{"formula": "Y6Si2PTe3", "sg": "C2/m", "xc": "r2SCAN+rVV10", "K_0 [GPa]": 71}
{"formula": "WMo4Ge3", "sg": "I4/mcm", "xc": "PET-MAD-S 1.6 (machine-learned potential)", "K_0 [GPa]": 202}
{"formula": "ZnNi3O4", "sg": "Pm-3m", "xc": "r2SCAN+U", "K_0 [GPa]": 208}
{"formula": "Na2Zn2S3", "sg": "C2/c", "xc": "r2SCAN+rVV10", "K_0 [GPa]": 46}
{"formula": "Mn4OF6", "sg": "P42/nmc", "xc": "r2SCAN+U", "K_0 [GPa]": 110}
{"formula": "MgMoRu2", "sg": "Fm-3m", "xc": "r²SCAN", "K_0 [GPa]": 229}
{"formula": "ordered SrSi0.5Ge0.5N2", "sg": "I-4", "xc": "GGA-PBEsol", "K_0 [GPa]": 127}
{"formula": "SiSeS", "sg": "P21/c", "xc": "r2SCAN+D4", "K_0 [GPa]": 16}
{"formula": "Ac2O2Se", "sg": "I4/mmm", "xc": "r2SCAN+rVV10", "K_0 [GPa]": 70}
{"formula": "PrBiHf2O7", "sg": "Cc", "xc": "r²SCAN", "K_0 [GPa]": 115}
{"formula": "Cr2Ru5Ir", "sg": "Amm2", "xc": "r²SCAN", "K_0 [GPa]": 258}
{"formula": "AgNiF3", "sg": "Pnma", "xc": "r2SCAN+U", "K_0 [GPa]": 103}
{"formula": "Cs2NiPt3Ge4", "sg": "P1", "xc": "r²SCAN", "K_0 [GPa]": 39}
{"formula": "CsK5P2", "sg": "P3m1", "xc": "GGA-PBEsol", "K_0 [GPa]": 15}
{"formula": "Cr16O23", "sg": "C2", "xc": "r2SCAN+U", "K_0 [GPa]": 215}
{"formula": "Sc4MgHf2", "sg": "R-3m", "xc": "r²SCAN", "K_0 [GPa]": 65}
{"formula": "Pr5Ni6In11", "sg": "Cmmm", "xc": "r²SCAN", "K_0 [GPa]": 83}
{"formula": "CaIn2S4", "sg": "Imma", "xc": "r²SCAN", "K_0 [GPa]": 68}
{"formula": "Sc8C2N2Se3S", "sg": "C2/m", "xc": "PET-OMAD-S (machine-learned potential)", "K_0 [GPa]": 127}
{"formula": "CsCl-type uranium antimonide", "xc": "rVV10", "K_0 [GPa]": 76, "measured": "bulk modulus 84 GPa (8-coordinate, high-pressure phase)"}
{"formula": "BaOs2Si2", "sg": "I4/mmm", "xc": "r²SCAN", "K_0 [GPa]": 74}
{"formula": "Tm2In", "sg": "P63/mmc", "xc": "r²SCAN", "K_0 [GPa]": 62}
{"formula": "ZnTeF6", "sg": "R-3", "xc": "r²SCAN", "K_0 [GPa]": 19}
{"formula": "Sr3Sn2O7", "sg": "I4/mmm", "xc": "r²SCAN", "K_0 [GPa]": 140}